First-principles data

At the DFT-r2SCAN level, ScRh<sub>2</sub>Ge in I4/mmm shows a free-carrier plasma energy without interband screening of 4.98 eV, a lowest of the three principal unscreened plasma energies of 2.33 eV, a lowest plasmon energy of 14.33 eV, a solar absorptance α<sub>s</sub> (opaque) of 46 %, a daylight transmittance of a 10 nm film of 25 % and a hyperbolic spectral bandwidth Δ(ħω) of 0.36 eV. According to r2SCAN+U, Cs<sub>3</sub>Rb<sub>2</sub>PuF<sub>9</sub> in P-3m1 has an E<sub>hull</sub> of 55 meV atom⁻¹ and a density of 4.31 g/cm³.